Calculated properties

4H-SiC [P6_3mc, #186], Mo(C) defect, site 2b at 1/3 2/3 0.44 | r2SCAN with HSE06 band edges (remark: further charges may be stable) | FWHM at 300 K of the luminescence from hole capture by a centre of charge 0 0.35 eV
ZrBe2C2 [P-3m1, #164], elements: metals | r²SCAN | lowest E_f (antisite pair) 5.50 eV